compound & space group & method & result \\
\hline
Ni9N & P-31m & DFT-r2SCAN & unit cell volume 101.8 Å³; number of atoms in the cell 10 \\
Ba2Hf2O5S & Pmmm & DFT-PBE & unit cell volume 167.1 Å³; number of atoms in the cell 10 \\
Co2Ni & Cmcm, #63 & DFT-r2SCAN & unit cell volume 127.1 Å³; number of formula units Z 4 \\
MgCdZn2O4 & Pm, #6 & PET-OMat-S (machine-learned potential) & unit cell volume 107.4 Å³; number of formula units Z 1; volume per atom 13.42 Å³ \\
LuCu5 & P6/mmm, #191 & DFT-PBEsol & unit cell volume 83.96 Å³; number of atoms in the cell 6 \\
ZnZr6Sn & P-6m2, #187 & DFT-PBEsol & unit cell volume (Z = 1) 166.2 Å³ \\
Mo4S3TeSe4 & Pm, #6 & DFT (LDA) & unit cell volume 233.7 Å³; number of formula units Z 1 \\
Hf2Zr2TiN5 & R-3m, #166 & vdW-DF2 & unit cell volume (hexagonal axes, 30 atoms) 367.1 Å³ \\
VNi & P4/mmm, #123 & MEAM (force field) & unit cell volume 24.75 Å³; number of formula units Z 1; volume per atom 12.38 Å³ \\
Ta8CuAuAl2 & P422, #89 & DFT-PBEsol & unit cell volume 201.4 Å³; number of atoms in the cell 12 \\
Re2S2SeTe & P3m1, #156 & rev-vdW-DF2 & unit cell volume 118.4 Å³; number of atoms in the cell 6 \\
SmBCO (Ba2SmCu3O7) & - & DFT-r2SCAN & unit cell volume 174.7 Å³; number of formula units Z 1; volume per atom 13.44 Å³ \\
α-Cu(NO3)2 & - & DFT-r2SCAN & unit cell volume 472.3 Å³; number of formula units Z 4 \\
Cd3Sn3Se5Te & P3m1 & DFT-PBEsol & unit cell volume (12 atoms) 390.6 Å³ \\
NbPtGe & Pnma, #62 & DFT-r2SCAN & unit cell volume 192.4 Å³; number of atoms in the cell 12 \\
K2Na2GeO4 & C2/m, #12 & DFT-r2SCAN & unit cell volume 260.4 Å³; number of formula units Z 2 \\
LaZr3 & P4/mmm, #123 & DFT-HSE06 & unit cell volume (Z = 1) 106.2 Å³ \\
Sr3TiFe2O9 & P4/mmm, #123 & DFT-r2SCAN & unit cell volume (Z = 1) 173.0 Å³ \\
SrZrO3 & R-3, #148 & DFT-r2SCAN & unit cell volume (hexagonal axes) 449.4 Å³; number of formula units Z 6 \\
La3CuO6 & P2/m, #10 & r2SCAN+U+rVV10 & unit cell volume (10 atoms) 147.0 Å³ \\
CrCo4 & I4/m, #87 & MEAM (force field) & unit cell volume (10 atoms) 111.2 Å³ \\
BaEuAg2Cu2Ge4 & C222, #21 & DFT-PBEsol & unit cell volume (20 atoms) 394.5 Å³; volume per atom 19.73 Å³ \\
CsAlH4 & F-43m, #216 & DFT-PBEsol & unit cell volume (Z = 4) 475.2 Å³ \\
TiZrN2 & P-6m2, #187 & PET-OMat-S (machine-learned potential) & unit cell volume 44.71 Å³; number of formula units Z 1 \\